When CsRbBr2 [R-3m, no. 166] is calculated with PBEsol, the cell volume V (hexagonal axes) is 518.7 Å³ and the number of atoms in the cell is 12.

We ran PBE on Al4AsP3 [Pm-3m] and found that its cell volume V is 135.5 Å³ and its number of atoms in the cell is 8.